Computed values

Formula & Symmetry & Theory & Remark & Result \\
\hline
In3Ga3PAs5 & Pmm2 & HISS+SOC & - & cell volume V 295.2 Å³; number of formula units Z 1 \\
CsNaLa2O4 & P21/m & r2SCAN+rVV10 & - & cell volume V (16 atoms) 300.5 Å³; volume per atom 18.78 Å³ \\
Sr2PtBi & Fm-3m & r2SCAN+rVV10 & - & cell volume V (16 atoms) 461.9 Å³; volume per atom 28.87 Å³ \\
GeZr2O6 & C222 & GGA-PBE & doubtful & cell volume V 407.5 Å³; number of atoms in the cell 18 \\
Rb2PdH2 & I4/mmm & TM & - & cell volume V 226.2 Å³; number of atoms in the cell 10; volume per atom 22.62 Å³ \\
MgGdAg & P-62m & SevenNet-0 (machine-learned potential) & not the ground state & cell volume V 219.4 Å³; number of formula units Z 3 \\
AgZn & R-3m & GGA-PBEsol & - & cell volume V (hexagonal axes) 92.30 Å³; number of atoms in the cell 6; volume per atom 15.38 Å³ \\
HfSSe & P3m1 & PBE+D3(BJ) & - & cell volume V 68.59 Å³; number of formula units Z 1 \\